First-principles data

r2SCAN run on AgAuAl2O4 in R-3m, No. 166 finished: magnetic moment per formula unit = 0.00 μB
r2SCAN run on CaPdAs in Pnma finished: magnetic moment per formula unit = 0.00 μB